Simulation summary

## stannite-type Cu2ZnGeSe4, for T = 300 K
r2SCAN meta-GGA results
frequency at 50% cumulative lattice thermal conductivity: 32 cm⁻¹
frequency at 90% cumulative lattice thermal conductivity: 80 cm⁻¹